1. ZrTa₂Ga₄ (I4/mmm): r²SCAN wavelength of the reflectance dip 520 nm, R_min at the reflectivity dip 46 %
2. CaPdAu₄ (F-43m): r²SCAN wavelength of the reflectance dip 490 nm, R_min at the reflectivity dip 51 %
3. Y3PtSi3 (C2/m): r²SCAN wavelength of the reflectance dip 740 nm, R_min at the reflectivity dip 42 %
4. Sc4Co2NiGa (R-3m): r²SCAN wavelength of the reflectance dip 400 nm, R_min at the reflectivity dip 42 %
5. Mg₃NiPd₂Ga₃ (P-62m): r²SCAN wavelength of the reflectance dip 420 nm, R_min at the reflectivity dip 52 %
6. Ti8Bi (I4/mmm): r²SCAN wavelength of the reflectance dip 540 nm, R_min at the reflectivity dip 49 %
7. Ba₂SrPt₄Sn₃ (P-4m2): r²SCAN wavelength of the reflectance dip 490 nm, R_min at the reflectivity dip 34 %
8. La₄SnSbS₂ (P2/m): r²SCAN+rVV10 wavelength of the reflectance dip 570 nm, R_min at the reflectivity dip 31 %
9. La₂Cu₃AuAl₄ (P-4m2): r²SCAN wavelength of the reflectance dip 610 nm, R_min at the reflectivity dip 49 %
10. Ti₃Rh₄Cu (R-3m): r²SCAN wavelength of the reflectance dip 660 nm, R_min at the reflectivity dip 48 %
11. NbVMo4 (P4/mmm): r²SCAN wavelength of the reflectance dip 400 nm, R_min at the reflectivity dip 54 %
12. Zn₅Al (Cmmm): r²SCAN wavelength of the reflectance dip 510 nm, R_min at the reflectivity dip 73 %
13. Y₆SnSe₅ (C2/m): r²SCAN+rVV10 wavelength of the reflectance dip 670 nm, R_min at the reflectivity dip 20 %
14. Mg₂Pd₂In (R-3m): r²SCAN wavelength of the reflectance dip 450 nm, R_min at the reflectivity dip 38 %
15. YAlSi (Cmcm): r²SCAN wavelength of the reflectance dip 550 nm, R_min at the reflectivity dip 51 %
16. Mg₆Ag₁₀In (P-31m): r²SCAN wavelength of the reflectance dip 550 nm, R_min at the reflectivity dip 72 %